We ran a model fitted to full electron-phonon transport (PBEsol, on bands fitted to HSE06's, with spin-orbit coupling) on CdSiAsP [I212121] and found that its p-type PF_max (averaged over directions, model fitted to full electron-phonon matrix elements) is 12 μW/(cm K²).
We ran r2SCAN+rVV10 on triclinic C3H14N2O11S2U [P-1] and found that its U 5f PDOS per atom integrated over occupied states is 2.6, its normalized first moment of the occupied U 5f projected density of states about the VBM is -1.62 eV, its C 2p PDOS per atom integrated over occupied states is 3.0, its normalized first moment of the occupied C 2p projected density of states about the VBM is -4.15 eV, its O 2p PDOS per atom integrated over occupied states is 4.8 and its normalized first moment of the occupied O 2p projected density of states about the VBM is -2.63 eV.
We ran r2SCAN on orthorhombic AgPSe [Pnma] and found that its atomic volume is 23 Å^3/atom.
We ran PBEsol+DMFT at 600 K with a fixed double counting, paramagnetic on orthorhombic Lu2Rh3Al9 [Cmcm] and found that its band gap of the paramagnetic state from DMFT is 0.0 eV, its m*/m_DFT from DMFT is 1.02, its γ per formula unit (DMFT) is 11.7 mJ/(mol K²), its largest equal-time local moment along one axis in DMFT is 1.13 μ_B and its largest long-lived local moment along one axis in paramagnetic DMFT is 0.00 μ_B.
We ran r2SCAN with spin–orbit coupling on p-type conduction in rhombohedral CuScTe2 [R3m] (remark: The undoped crystal's own electrons and holes change the coefficient by 10 μV/K or more up to 10¹⁹ per cm³ at 300 K, up to 10²⁰ at 600 K and up to 10²⁰ at 900 K, and the second set's often at heavier doping and lower temperature too. Those values, of which some even have their sign reversed, hang on the overlap, and on giving electrons and holes the same relaxation time. r2SCAN can close a real gap. HSE06 gives these bands a gap of 0.40 eV) and found that its thermopower at room temperature for a doping level of 1e+18 cm⁻³ is -14 uV/K, its thermopower at room temperature for a doping level of 1e+19 cm⁻³ is 21 uV/K and its thermopower at room temperature for a doping level of 1e+20 cm⁻³ is 62 uV/K.
We ran r2SCAN on monoclinic Y2ZnSi [P21/m] and found that its yttrium 4d density of states at the Fermi energy per eV per yttrium atom is 0.96, its zinc 3d density of states at the Fermi energy per eV per zinc atom is 0.013 and its silicon 3p density of states at the Fermi energy per eV per silicon atom is 0.13.
We ran HSE06 on Ba2B2O5 [P21/c] and found that its theoretical min. direct gap is 5.78 eV and its theoretical Eg^SOC is 5.74 eV.
When orthorhombic Mg3Ag3Al2 [Immm] is calculated with r2SCAN, the formation enthalpy is -0.1 eV atom⁻¹.
When orthorhombic Ba5Ge2Br2 [Cmce] is calculated with r2SCAN+rVV10 shifted to the HSE06 gap, the theoretical blueshift of the absorption onset from the bandgap is 0.07 eV, the direct absorption onset at α = 10 μm⁻¹ is 1.12 eV, the direct absorption coefficient at 589 nm is 37 per μm and the ideal PCE at 0.5 μm absorber thickness (direct transitions only) is 12.4 %.
When monoclinic SrB2O4 [Cc] is calculated with r2SCAN, the electric field gradient Vzz at Sr is -7.47 ×10²¹ V/m², the asymmetry parameter η of the Sr EFG tensor is 0.50, the Sr quadrupolar coupling magnitude is 55.1 MHz and the position of the highest-frequency peak in the strontium NQR spectrum is 9.00 MHz.
When AlSbO3 [R-3] is calculated with r2SCAN+rVV10, the ab-plane effective electron mass is 0.87 m₀ and the electron effective mass along c is 3.8 m₀.
We ran r2SCAN+U on orthorhombic Cr3BO6 [Pnma] (temperature: 300 K) and found that its median mean free path (MFP) of heat-conducting phonons is 130 nm, its median velocity of the phonons responsible for heat conduction is 4.8 km/s and its median heat-carrier lifetime is 24 ps.